DFT results

Calculations on monoclinic Ag3Ca6N (P21/c) with r²SCAN yield a main component Vzz of the EFG tensor at N of -0.83 ×10²¹ V/m², a (Vxx − Vyy)/Vzz at the N site of 0.88, an unsigned quadrupole coupling constant (QCC) of N of 0.410 MHz and a max. NQR freq. (N) of 0.397 MHz. Calculations on orthorhombic NpY2N4 (Pbam) with r²SCAN yield a main component Vzz of the EFG tensor at Y of -5.51 ×10²¹ V/m² and a (Vxx − Vyy)/Vzz at the Y site of 0.08. Calculations on monoclinic Pt5Pd2Fe5 (C2/m) with r²SCAN yield a main component Vzz of the EFG tensor at Pd of 2.79 ×10²¹ V/m², a (Vxx − Vyy)/Vzz at the Pd site of 0.31, an unsigned quadrupole coupling constant (QCC) of Pd of 44.5 MHz and a max. NQR freq. (Pd) of 13.1 MHz. Calculations on MnGaGe (I4/mmm) with r²SCAN yield a main component Vzz of the EFG tensor at Mn of 2.64 ×10²¹ V/m², a (Vxx − Vyy)/Vzz at the Mn site of 0.25, an unsigned quadrupole coupling constant (QCC) of Mn of 21.1 MHz, a max. NQR freq. (Mn) of 6.25 MHz, a main component Vzz of the EFG tensor at Ga of -6.20 ×10²¹ V/m² and a (Vxx − Vyy)/Vzz at the Ga site of 0.00. Calculations on cubic Ta4AlTe8 (F-43m) with r²SCAN+rVV10 yield a main component Vzz of the EFG tensor at Al of 0.00 ×10²¹ V/m², a main component Vzz of the EFG tensor at Ta of 1.90 ×10²¹ V/m², a (Vxx − Vyy)/Vzz at the Ta site of 0.00, an unsigned quadrupole coupling constant (QCC) of Ta of 146 MHz and a max. NQR freq. (Ta) of 31.2 MHz. With r²SCAN, we obtain for rhombohedral BiTb3Li4S8 (R-3m) a main component Vzz of the EFG tensor at Bi of -1.66 ×10²¹ V/m², a (Vxx − Vyy)/Vzz at the Bi site of 0.00, an unsigned quadrupole coupling constant (QCC) of Bi of 17.0 MHz and a max. NQR freq. (Bi) of 2.83 MHz. With r²SCAN, we obtain for rhombohedral Zr2S3 (R-3) a main component Vzz of the EFG tensor at S of -1.57 ×10²¹ V/m², a (Vxx − Vyy)/Vzz at the S site of 0.41, an unsigned quadrupole coupling constant (QCC) of S of 2.63 MHz and a max. NQR freq. (S) of 1.35 MHz. With r²SCAN, we obtain for monoclinic In5Pd2Y4 (P2/m) a main component Vzz of the EFG tensor at Pd of 13.7 ×10²¹ V/m², a (Vxx − Vyy)/Vzz at the Pd site of 0.10, an unsigned quadrupole coupling constant (QCC) of Pd of 219 MHz and a max. NQR freq. (Pd) of 65.7 MHz. Calculations on orthorhombic In6Zr5Hf (Immm) with r²SCAN yield a main component Vzz of the EFG tensor at Hf of 15.1 ×10²¹ V/m², a (Vxx − Vyy)/Vzz at the Hf site of 0.00, an unsigned quadrupole coupling constant (QCC) of Hf of 1229 MHz and a max. NQR freq. (Hf) of 263 MHz. Calculations on monoclinic Pt8Rh2Mg (C2/m) with r²SCAN yield a main component Vzz of the EFG tensor at Mg of -0.15 ×10²¹ V/m², a (Vxx − Vyy)/Vzz at the Mg site of 0.87, an unsigned quadrupole coupling constant (QCC) of Mg of 0.715 MHz and a max. NQR freq. (Mg) of 0.193 MHz. With r²SCAN, we obtain for orthorhombic AuAg2Te3 (Immm) a main component Vzz of the EFG tensor at Ag of -1.36 ×10²¹ V/m². With r²SCAN+rVV10, we obtain for orthorhombic AgRb2Br2Cl2 (Pmm2) a main component Vzz of the EFG tensor at Cl of 13.3 ×10²¹ V/m², a (Vxx − Vyy)/Vzz at the Cl site of 0.17, an unsigned quadrupole coupling constant (QCC) of Cl of 26.3 MHz and a max. NQR freq. (Cl) of 13.2 MHz.